DFT results

| formula | space group | functional | volume-normalised absorption cross-section of a small spherical particle in water over 400–700 nm [μm²/μm³] | volume-normalised absorption cross-section of a small spherical particle in water over 700–1350 nm [μm²/μm³] |
|---|---|---|---|---|
| intermetallic Ag<sub>2</sub>InAl<sub>2</sub> | P4/mbm, no. 127 | r2SCAN | 7.2 | 1.9 |
| intermetallic ZrPd<sub>7</sub>Al<sub>2</sub> | I4/mmm, no. 139 | r2SCAN | 12 | 3.1 |
| Ca3Au9In2 | Immm | r2SCAN | 28 | 3.6 |
| NiGe | P6/mmm | r2SCAN | 22 | 4.6 |
| intermetallic CaScNi<sub>2</sub>Al<sub>4</sub> | Amm2, no. 38 | r2SCAN | 17 | 6.5 |
| SmGa6 | P4/nbm | r2SCAN | 8.1 | 2.6 |
| calcium indium nitride (Ca<sub>9</sub>In<sub>4</sub>N) | I4/m, no. 87 | r2SCAN | 33 | 8.0 |
| Ba2PdGa3Sn4 | P-4m2 | r2SCAN | 15 | 5.2 |
| zirconium oxide (Zr<sub>3</sub>O) | R-3c, no. 167 | r2SCAN | 13 | 4.4 |
| intermetallic Fe<sub>2</sub>CoAl | F-43m, no. 216 | r2SCAN | 15 | 6.3 |
| La2RhGa4Sn2 | I4/mmm | r2SCAN | 13 | 4.3 |
| infinite-layer LaNiO<sub>2</sub> | - | r2SCAN+U | 7.9 | 6.7 |
| barium palladium silicide (BaPd<sub>2</sub>Si<sub>2</sub>) | C2/c, no. 15 | r2SCAN | 23 | 6.6 |
| intermetallic Sr<sub>2</sub>PtGa<sub>2</sub> | C2/m, no. 12 | r2SCAN | 34 | 6.0 |
| Ru3Pt5 | P4/mmm | r2SCAN | 8.0 | 1.7 |
| Sc2TiPt9 | P4/mmm | r2SCAN | 7.3 | 2.9 |